Calculated properties

Calculations on Hf₃Cu₂Ga₄ [Cm] with DFT (r2SCAN) yield a cell volume of 583.6 Å³ and a number of atoms in the cell of 36. Calculations on germanium [P4₃2₁2] with r²SCAN+rVV10 yield a volume of the conventional unit cell of 246.7 Å³, a number of atoms in the cell of 12 and a volume per atom of 20.55 Å³. With DFT (r2SCAN), we obtain for Ca₂MgRh₄Sb₃ [P4̄m2] a unit cell volume (Z = 1) of 205.5 Å³. Calculations on diyttrium triselenide [C2/m] with DFT (r2SCAN) yield a volume of the conventional unit cell (20 atoms) of 579.2 Å³. Calculations on Zr₂BiAs₃S₁₂ [Pm] with DFT (r2SCAN) yield a cell volume V of 529.0 Å³ and a number of atoms in the cell of 18. Calculations on Ta₃Fe [P4/mmm] with hybrid DFT (HSE06) yield a unit cell volume of 66.68 Å³ and a number of atoms in the cell of 4. With r²SCAN+U, we obtain for La₂MgNiO₆ [R3̄] a cell volume (hexagonal axes, Z = 3) of 342.3 Å³ and a volume per atom of 11.41 Å³. With DFT (r2SCAN), we obtain for MgPtAu [Pnma] a unit cell volume of 194.8 Å³, a number of atoms in the cell of 12 and a volume per atom of 16.23 Å³. With DFT (PBEsol), we obtain for Na2CO3 [P21/m] a volume of the conventional unit cell (12 atoms) of 147.0 Å³. Calculations on Mn₂Ag₃ [I4/mmm] with MACE-MPA-0 (machine-learned potential) (remark: not the ground state) yield a cell volume V (Z = 2) of 170.2 Å³. With MACE-MPA-0 (machine-learned potential), we obtain for Fe₆Zn₂BN [P4/mmm] a volume of the conventional unit cell (Z = 1) of 110.6 Å³. With DFT (r2SCAN), we obtain for Ag₂BiAsS₄ [Imma] a volume of the unit cell of 662.7 Å³ and a number of formula units Z of 4. Calculations on ZrGaSe [P4/nmm] with DFT (PBEsol) yield a cell volume of 112.4 Å³ and a number of formula units Z of 2. With rev-vdW-DF2, we obtain for Pb2CdCl6 [P3m1] a volume of the conventional unit cell of 257.3 Å³ and a number of atoms in the cell of 9. Calculations on CaMg₂Cu₄ [I4/mcm] with DFT (r2SCAN) yield a conventional cell volume (Z = 4) of 482.2 Å³. Calculations on Sc₂AsSe [P4/mmm] with rev-vdW-DF2 yield a conventional cell volume of 80.19 Å³ and a number of atoms in the cell of 4.